Calculated properties

crystal & space group & method & cell volume V [Å³] & number of atoms in the cell & volume per atom [Å³] \\
\hline
ordered Rb₀.₅Na₀.₅BeF₃ & C2/m & r2SCAN meta-GGA & 574.0 & 40 & 14.35 \\